DFT results

[r²SCAN+D3(BJ)] Ga8Te3Se5 in P3m1: unit cell volume = 426.3 Å³, number of formula units Z = 1
[OFR2] Se4TiW in Cmmm, no. 65: unit cell volume (Z = 2) = 259.6 Å³, volume per atom = 21.63 Å³
[r²SCAN] LiS4Tl2U in P2/m, no. 10: unit cell volume = 198.5 Å³, number of atoms in the cell = 8
[PBEsol] Hg5Te6Zn in I222, no. 23: unit cell volume (24 atoms) = 709.9 Å³
[SevenNet-0 (machine-learned potential)] cubic europium(II) fluoride: unit cell volume = 201.7 Å³, number of atoms in the cell = 12
[SevenNet-l3i5 (machine-learned potential)] AgAl4Co2Ir in R-3m, no. 166: unit cell volume (hexagonal axes, 24 atoms) = 318.8 Å³
[PBEsol] Ag4Au2NbSe8Ta in P-4m2, no. 115: unit cell volume (16 atoms) = 445.7 Å³, volume per atom = 27.86 Å³
[r²SCAN+rVV10] KBa4C12H8 in P-3m1: unit cell volume = 372.8 Å³, number of atoms in the cell = 25
[r²SCAN+rVV10] LuSCl in Pmmn: unit cell volume = 150.5 Å³, number of formula units Z = 2
[MS2] AgAuCuZn in F-43m, no. 216: unit cell volume = 233.8 Å³, number of formula units Z = 4, volume per atom = 14.61 Å³
[PBEsol] In in I4/mmm: unit cell volume (2 atoms) = 50.28 Å³
[r²SCAN+rVV10] RhVSe4 in Cm: unit cell volume = 242.9 Å³, number of formula units Z = 2, volume per atom = 20.24 Å³